Calculations on Tl2U3TaO12 in P-1, triclinic with r2SCAN+U yield an E_VBM − E_VBM(opposite spin) of 0.87 eV and a spin splitting between the conduction band edges of 0.01 eV.
With r2SCAN+U, we obtain for Rb3PuO4 in P2/c, monoclinic an E_VBM − E_VBM(opposite spin) of 0.88 eV and a spin splitting between the conduction band edges of 0.88 eV.
With r2SCAN+U, we obtain for RbCeIn2Cl6 in R3 an E_VBM − E_VBM(opposite spin) of 0.67 eV and a spin splitting between the conduction band edges of 0.82 eV.
Calculations on copper(II) tantalate in Pmmm, orthorhombic with r2SCAN+U yield an E_VBM − E_VBM(opposite spin) of 0.14 eV and a spin splitting between the conduction band edges of 0.08 eV.
Calculations on AlCr2VO6 in R3, rhombohedral with r2SCAN+U yield an E_VBM − E_VBM(opposite spin) of 1.07 eV and a spin splitting between the conduction band edges of 0.73 eV.
With r2SCAN+U, we obtain for Tl2NiVF6 in Fm-3m, cubic an E_VBM − E_VBM(opposite spin) of 2.59 eV and a spin splitting between the conduction band edges of 0.23 eV.
With r2SCAN+U+rVV10, we obtain for CsTi(C2O4)2·5H2O in P21/m, monoclinic an E_VBM − E_VBM(opposite spin) of 1.84 eV and a spin splitting between the conduction band edges of 0.14 eV.
With r2SCAN+U+rVV10, we obtain for Rb3MnIn3Br8 in R-3m, rhombohedral an E_VBM − E_VBM(opposite spin) of 0.01 eV and a spin splitting between the conduction band edges of 0.04 eV.
With r2SCAN+U, we obtain for strontium plutonate in Pnma, orthorhombic an E_VBM − E_VBM(opposite spin) of 1.56 eV and a spin splitting between the conduction band edges of 1.20 eV.
With DFT-r2SCAN, we obtain for K3Ra2AmO6 in C2/m, monoclinic an E_VBM − E_VBM(opposite spin) of 0.90 eV and a spin splitting between the conduction band edges of 1.44 eV.
Calculations on C12H20N2NiO12 in P-1, triclinic with r2SCAN+U+rVV10 yield an E_VBM − E_VBM(opposite spin) of 0.02 eV and a spin splitting between the conduction band edges of 0.00 eV.
Calculations on TlScPuBr6 in P-31c, trigonal with r2SCAN+U yield an E_VBM − E_VBM(opposite spin) of 3.12 eV and a spin splitting between the conduction band edges of 0.22 eV.